DFT results

Calculations on PdSiI$_4$ (I$\bar{4}$) with r²SCAN+rVV10 yield a volume of the unit cell of 423.4 Å³ and a number of atoms in the cell of 12.